Q: What does hybrid DFT (HSE06) give for SrNiOsO6 in P312?
A: The max abs(m) in Ni atomic spheres is 1.67 μ_B.

Task: estimate the DFT (PBEsol) result for trinickel silicide in Pm-3m.
Answer: electronic DOS in a window of about ±0.2 eV centered on the Fermi energy 0.554 states/eV per atom, mean carrier speed at the Fermi energy 1.508 10⁵ m/s, direction-averaged Drude plasma frequency 1.843 eV and ρ × λ (directional average) 24.26 10⁻¹⁶ Ω m²